Computed values

r²SCAN gives CuPtFe₂ (No. 139) a CIELAB lightness L* of 83, an a* value of -1, a b* (CIELAB color) of 9 and a CIE 1976 a,b chroma of 9.

r²SCAN predicts that Sn₂AlPt₇ (No. 139) has an EFG Vzz (Al) of -0.66 ×10²¹ V/m², an EFG asymmetry parameter η at the Al site of 0.00, a magnitude of CQ(Al) of 2.34 MHz, a highest NQR transition frequency for Al of 0.701 MHz, an EFG Vzz (Sn) of -8.76 ×10²¹ V/m² and an EFG asymmetry parameter η at the Sn site of 0.00.

r²SCAN gives Al₁₀ZnO₁₆ (No. 160) (at a temperature of 300 K) a cubic force at classical thermal amplitudes (% of harmonic) of 11, a % of heat-carrying phonon scattering from 4ph processes of 2 and a tunnelling contribution as a percentage of thermal conductivity of 6.

r2SCAN+rVV10 gives Rb2NaBiCl6 (P21/c) an EFG Vzz (Rb) of -1.35 ×10²¹ V/m², an EFG asymmetry parameter η at the Rb site of 0.88, a magnitude of CQ(Rb) of 4.36 MHz, a highest NQR transition frequency for Rb of 2.45 MHz, an EFG Vzz (Na) of -0.119 ×10²¹ V/m² and an EFG asymmetry parameter η at the Na site of 0.91.

r2SCAN+rVV10 predicts that delafossite PtCoO₂ (0001) on orthorhombic Sb₂S₃ (101) has a minimum interfacial distance of 2.24 Å and an interfacial dipole shift of -0.65 eV.

r2SCAN+rVV10 gives GeV₂S₇ (No. 2) a ΔHf of -0.62 eV/atom.

r2SCAN+rVV10 gives La₄SiPS₂ (No. 10) an absorptive part of the interband relative permittivity at 3 eV of 7.5 and an absorptive part of the interband relative permittivity at 5 eV of 6.6.

r²SCAN predicts that InPd₆Sb (No. 187) has an elastic constant C11 of 240 GPa, an elastic constant C12 of 129 GPa, an elastic constant C13 of 118 GPa, an elastic constant C33 of 256 GPa and an elastic constant C44 of 24.0 GPa.

r²SCAN gives PdFe₃ (No. 225) an elastic constant C11 of 234 GPa, an elastic constant C12 of 151 GPa and an elastic constant C44 of 93.5 GPa.

r2SCAN+U+rVV10 predicts that YFeF6 (C2/m) has an electron occupation of the 4d subshell per yttrium atom of 0.9, an occupied Y 4d band center relative to the valence band maximum of -2.78 eV, an electron occupation of the 3d subshell per iron atom of 5.5, an occupied Fe 3d band center relative to the valence band maximum of -4.99 eV, an electron occupation of the 2p subshell per fluorine atom of 5.6 and an occupied F 2p band center relative to the valence band maximum of -2.07 eV.

r2SCAN0 predicts that ordered In₀.₅Al₀.₅P₀.₅Sb₀.₅ (No. 25) ((001)-plane biaxial strain: -3%, cell clamped out of plane) has a calculated lowest direct bandgap of 1.820 eV.

HSE predicts that Na2SbF6 (P42/mnm) has a calculated smallest direct gap of 1.46 eV and a calculated SOC-corrected band gap of 1.40 eV.